Calculated properties

With PET-OMAD-S (machine-learned potential), we obtain for In4PAsSb2 (space group P-42m) a unit cell volume (8 atoms) of 244.1 Å³. With r2SCAN, we obtain for V2CH2 (space group P-3m1) a unit cell volume (5 atoms) of 36.50 Å³ and a volume per atom of 7.300 Å³.